Computed values

GGA-PBEsol run on CdRhGe₃ [I4mm] finished: volume of the unit cell (Z = 2) = 181.9 Å³, volume per atom = 18.19 Å³
PBEsol+U run on ErIrSi₃ [I4mm] finished: cell volume V (Z = 2) = 169.3 Å³, volume per atom = 16.93 Å³
GGA-PBE run on rock-salt lithium fluoride finished: unit cell volume (Z = 4) = 68.15 Å³
GGA-PBE run on CsCl-type RuZr finished: unit-cell volume (Z = 1) = 34.92 Å³, volume per atom = 17.46 Å³
r2SCAN+rVV10 run on Pd₂S [P6₃/mmc] finished: unit-cell volume = 94.29 Å³, number of formula units Z = 2
r²SCAN run on UTa₂N₂ [R3̄m] finished: cell volume (hexagonal axes, 15 atoms) = 206.2 Å³
r²SCAN run on β′-TiCu₄ finished: cell volume = 123.1 Å³, number of formula units Z = 2
r2SCAN+rVV10 run on KSrMg₂Sn₂ [P4/nmm] finished: unit cell volume = 373.9 Å³, number of formula units Z = 2